Calculated properties

[r²SCAN] Pd2CuGa (P4/mmm): energy above hull = 17 meV/atom, cohesive energy = 4.21 eV/atom, states at Fermi level = 0.18 per eV per atom, unenhanced Sommerfeld coefficient = 1.72 mJ/(mol K²), density = 10.45 g/cm³